First-principles data

When LaZrAs2 (R-3m, No. 166) is calculated with OFR2 (remark: doubtful: it includes the strain energy of another functional's geometry), the formation enthalpy is -1.5 eV atom⁻¹.
We ran DFT (PBEsol) on CuHg2AlTe4 (Pmn2_1, No. 31) and found that its formation enthalpy is -0.2 eV atom⁻¹.